DFT results

| Compound | Space group | Functional | Result |
|---|---|---|---|
| orthorhombic Sc₃LaSi₃ | Immm | r²SCAN | cell volume V 602.6 Å³; number of formula units Z 4 |
| cubic AlFeNi₂ | Fm3̄m | PET-OMat-S (machine-learned potential) | cell volume V 188.1 Å³; number of formula units Z 4; volume per atom 11.76 Å³ |
| SbNS2Cl6 | Immm | rVV10 | cell volume V (Z = 2) 507.8 Å³ |
| orthorhombic Ge₂H₆O₂Te | Cmcm | r²SCAN+D3(BJ) | cell volume V (44 atoms) 620.3 Å³ |
| CuWO3 | Pm-3m | PET-OMat-S (machine-learned potential) | cell volume V 61.48 Å³; number of formula units Z 1 |
| CsCl-type HgLa | Pm3̄m | r²SCAN | cell volume V 59.38 Å³; number of formula units Z 1 |
| tetragonal Ba₃GeSe₄ | P4/mmm | r²SCAN | cell volume V 269.7 Å³; number of formula units Z 1 |
| InAl | R-3m | RPBE | cell volume V (hexagonal axes) 137.3 Å³; number of formula units Z 3 |
| Au | - | EAM (force field) | cell volume V (4 atoms) 67.92 Å³ |
| MoSi2-type Al₂Fe | - | GGA-PBE | cell volume V (6 atoms) 76.69 Å³ |
| orthorhombic CuNa₂RbO₂ | Pnnm | MACE-MPA-0 (machine-learned potential) | cell volume V (12 atoms) 223.7 Å³ |
| tetragonal WIn₂O₇ | I4/m | r²SCAN+rVV10 | cell volume V (80 atoms) 1106 Å³ |
| rhombohedral Zr₂CSb | R3̄m | GGA-PBEsol | cell volume V (hexagonal axes, 12 atoms) 212.6 Å³ |
| triclinic BaNa₂Ge₄ | P1 | r²SCAN | cell volume V 207.0 Å³; number of atoms in the cell 7 |
| orthorhombic CuAg₆Au₅ | Immm | EAM (force field) | cell volume V (Z = 2) 394.1 Å³; volume per atom 16.42 Å³ |
| sinoite (Si₂N₂O) | - | TM | cell volume V 236.5 Å³; number of atoms in the cell 20 |